Simulation summary

When Cd2As3P (C2, monoclinic) is calculated with r²SCAN, the conventional cell volume is 295.8 Å³ and the number of formula units Z is 2. When PbSi2 (P3m1, trigonal) is calculated with PBEsol, the conventional cell volume is 311.2 Å³ and the number of atoms in the cell is 12. We ran r²SCAN on h-ScN (P63/mmc) and found that its conventional cell volume is 53.57 Å³ and its number of atoms in the cell is 4. We ran PBEsol on Na2HgTe2 (I4/mmm) and found that its conventional cell volume is 358.5 Å³ and its number of formula units Z is 2. When ZnCd2CuO4 (P3m1, trigonal) is calculated with PBE, the conventional cell volume is 115.1 Å³, the number of formula units Z is 1 and the volume per atom is 14.39 Å³. We ran r²SCAN on Cu2Zr2Mg (P42/mnm, tetragonal) and found that its conventional cell volume (Z = 4) is 358.6 Å³. We ran MS1 on InSr (Cmcm, orthorhombic) and found that its conventional cell volume (8 atoms) is 284.9 Å³. We ran r²SCAN on CsGdTe3O8 (R-3) and found that its conventional cell volume (hexagonal axes) is 1374 Å³, its number of formula units Z is 6 and its volume per atom is 17.62 Å³.